Simulation summary

According to r2SCAN meta-GGA, Hf1 Pt1 Sc1 (No. 62) has a density of states at the Fermi level with spin-orbit coupling of 0.51 per eV per atom and a cohesive energy including spin-orbit coupling of 6.07 eV per atom.
At the r2SCAN meta-GGA level, Cu1 Ga1 Hf1 Sc1 (No. 216) shows a density of states at the Fermi level with spin-orbit coupling of 0.51 per eV per atom.
According to r2SCAN meta-GGA, Ta3Nb4Ru (P4/mmm) has a density of states at the Fermi level with spin-orbit coupling of 0.93 per eV per atom and a cohesive energy including spin-orbit coupling of 6.88 eV per atom.
According to r2SCAN meta-GGA, La8NiSn2 (C2/m) has a density of states at the Fermi level with spin-orbit coupling of 0.84 per eV per atom.
According to r2SCAN meta-GGA, Au6 Mg2 Rh1 (No. 12) has a density of states at the Fermi level with spin-orbit coupling of 0.36 per eV per atom.
At the r2SCAN meta-GGA level, Au4 Ca2 Mg1 Zn3 (No. 115) shows a density of states at the Fermi level with spin-orbit coupling of 0.37 per eV per atom.
According to r2SCAN meta-GGA, Al1 Au4 (No. 65) has a density of states at the Fermi level with spin-orbit coupling of 0.28 per eV per atom.
According to r2SCAN meta-GGA, Pd1 Sc3 Te2 Zr3 (No. 189) has a density of states at the Fermi level with spin-orbit coupling of 0.70 per eV per atom.